At the r²SCAN shifted to the HSE06 gap level, K₂Sn(NH₂)₆ in R3̄, No. 148 shows a long-wavelength refractive index of 1.61, an electronic dielectric constant of 2.61, a refractive index at a wavelength of 589 nm of 1.64, an optical anisotropy Δn in the long-wavelength limit of 0.037, a double refraction for 589 nm light of 0.048 and an Abbe coefficient of 34.
At the r²SCAN+rVV10 level, Pd3Te2 in Cmcm shows a calculated density of 9.77 g/cc, a ΔE vs. competing phases of 45 meV/atom, an energy of cohesion of 4.01 eV per atom and a N(EF) of 0.53 per eV per atom. As measured, it has a density of 9.87 g/cm³ (Rh3Te2 type, X-ray density, X-ray diffraction).
At the r²SCAN+rVV10 level, CsIn₃Cl₈ in P3̄m1, No. 164 shows an energy spacing of the two uppermost valence bands of 1.14 eV.
At the DFT (r2SCAN) level, LiAgPtCl6 in P-31c shows an E_hull of 17 meV/atom, an energy of cohesion of 2.97 eV per atom, a calculated density of 4.38 g/cc and a spin-orbit-corrected formation energy per atom of -0.985 eV per atom.
At the Boltzmann equation in r²SCAN level, HgCd₂O₃ in R3̄m, No. 166 shows a fraction of the phonon thermal conductivity carried by interband tunneling at 300 K (r2SCAN BTE) of 4.97 %, a maximum-to-minimum directional phonon thermal conductivity ratio at 300 K from the r²SCAN functional of 1.36, a lowest directional κL at 300 K (r2SCAN) of 5.12 W/(m K), a r2SCAN average phonon linewidth-to-frequency ratio at 300 K of 4.4 % and a Tr(κL)/3 at 300 K from DFT (r2SCAN) and the Boltzmann transport equation of 5.74 W/(m K).
According to r²SCAN+rVV10, C₈H₈O₂S₂ in P1̄, No. 2 has an EFG Vzz (O) of -17.4 ×10²¹ V/m², an EFG asymmetry parameter η at the O site of 0.16, an O quadrupolar coupling constant CQ (absolute value) of 10.8 MHz, a highest NQR transition frequency for O of 3.21 MHz, an EFG Vzz (S) of 17.9 ×10²¹ V/m² and an EFG asymmetry parameter η at the S site of 0.91.
According to DFT (r2SCAN), MnPd₂Au₅ in Pbam, No. 55 has a Pd–Au nearest-neighbor distance of 2.80 Å and a Mn–Au nearest-neighbor distance of 2.81 Å.
At the vdW-DF2 level, V₇Co in I4/mmm, No. 139 shows a V/N of 13.5 Å³ per atom.
At the DFT (r2SCAN) level, InAl4P3As2 in R3m (at 4.5 GPa) shows a minimum optical phonon frequency ω_min at the Γ point (imaginary modes negative) of 46.98 cm-1, an average electronic part of the relative permittivity of 7.954, a direction-averaged n(0) of 2.820 and a signed birefringence (nε − nω) of 0.024.
According to MACE-MPA-0+D3(BJ) (machine-learned potential), Ag₂N₂C₂SO in Pm, No. 6 (remark: doubtful: it relaxed to a cell whose proportions differ from the given one's by over 8%) has a minimum optical phonon frequency ω_min at the Γ point (imaginary modes negative) of 34.93 cm-1.
According to DFT (r2SCAN), Hf₃Ta₂Ge₃ in P6₃/mcm, No. 193 has a ħω_p (intraband, unscreened) of 2.85 eV, a minimum Drude plasma frequency over polarization directions of 2.16 eV, a lowest plasmon energy ħω_pl of 19.73 eV, a solar absorptance of an opaque sample of 46 %, a VLT (10 nm film) of 19 % and a width of the hyperbolic region of 0.00 eV.
At the r²SCAN+rVV10 level, K₃NdSm₂Se₆ in C2/m, No. 12 shows a Sm–Se nearest-neighbor distance of 2.94 Å, a Nd–Se nearest-neighbor distance of 2.97 Å and a K–Se nearest-neighbor distance of 3.27 Å.
At the hybrid DFT (HSE06) level, Se on Al's site in amorphous Al2O3 (remark: this method failed its lab check; a learned potential made the glass) shows a σ[ε(+3/+2)] over sites, level referenced to the VBM of 0.62 eV, a σ[ε(+2/+1)] over sites, level referenced to the VBM of 0.21 eV, a σ[ε(+1/0)] over sites, level referenced to the VBM of 0.59 eV and a σ[ε(+3/+1)] over sites, level referenced to the VBM of 0.38 eV.
At the DFT (r2SCAN) level, CaLaNS in R3m, No. 160 (at 600 K) shows a cubic-to-harmonic force ratio in percent at classical thermal displacements of 21, a 4ph percentage of the scattering rate of heat-carrying modes of 16 and a 100 × κC/(κP + κC) of 9.
According to r²SCAN + spin-orbit coupling, holes in Tl₂CdSnTe₄ in I4̄2m, No. 121 (remark: The undoped crystal's own electrons and holes change the coefficient by 10 μV/K or more up to 10¹⁸ per cm³ at 600 K and up to 10¹⁹ at 900 K, and the second set's often at heavier doping and lower temperature too. Those values, of which some even have their sign reversed, hang on the gap, and on giving electrons and holes the same relaxation time. r2SCAN usually makes a gap too narrow. HSE06 gives these bands a gap of 0.68 eV) has a thermoelectric power at 900 K and a carrier density of 1e+18 cm⁻³ of -83 μV/K, a thermoelectric power at 900 K and a carrier density of 1e+19 cm⁻³ of 224 μV/K, a thermoelectric power at 900 K and a carrier density of 1e+20 cm⁻³ of 182 μV/K and a thermoelectric power at 900 K and a carrier density of 1e+21 cm⁻³ of 86 μV/K.
At the r²SCAN+rVV10 level, Ba₂AlCrTe₅ in Cmc2₁, No. 36 shows an absolute value of the spin moment μS at the Cr site (SOC included) of 3.29 μ_B.